r2SCAN predicts that hexagonal Ni2SnTe (P-6m2) has an incompressibility of 115 GPa.

r2SCAN+rVV10 predicts that rhombohedral TiSe2 (R-3m) has an incompressibility of 35 GPa.

r2SCAN+rVV10 predicts that monoclinic C3H14Cl5N (Cc) has an incompressibility of 9 GPa.

r2SCAN gives monoclinic BaTl4 (C2/m) an incompressibility of 31 GPa.

r2SCAN predicts that tetragonal Mg4IrPd3 (P4/mmm) has an incompressibility of 117 GPa.

r2SCAN predicts that zircon-type HfSiO4 has an incompressibility of 237 GPa.

r2SCAN predicts that Sc4CoRh3 (P4/mmm) has an incompressibility of 135 GPa.

r2SCAN predicts that tetragonal Be4Te3Se (P-4m2) has an incompressibility of 63 GPa.